Computed values

Mg4CuO5 [C2/m] by r²SCAN => electron effective mass m* 3.80 m0
Rb2NaAgTiSe4 [C222] by r2SCAN+D3(BJ)-ATM => electron effective mass m* 1.36 m0
VCa2O4 [I-42d], ferromagnetic by r²SCAN => electron effective mass m* 2.10 m0
SmTbBr3 [C2/m] by r2SCAN+rVV10 => electron effective mass m* 1.70 m0